crystal, symmetry, functional, remark, "E_mix (ref. Ba3SiO5 and Sr3SiO5, both I4/mcm) [meV per atom]"
orthorhombic BaSr2SiO5, #69, r2SCAN meta-GGA, doubtful: the cell and its end members may not have kept one structure, 47.92